When C<sub>15</sub>H<sub>10</sub>ClNO<sub>2</sub> [P-1] is calculated with r2SCAN+rVV10, the energy separation between the two highest valence bands is 0.09 eV.
We ran r2SCAN meta-GGA on monoclinic Bi<sub>2</sub>Te<sub>2</sub>O<sub>5</sub>(TeO<sub>3</sub>)<sub>2</sub> and found that its energy separation between the two highest valence bands is 0.00 eV.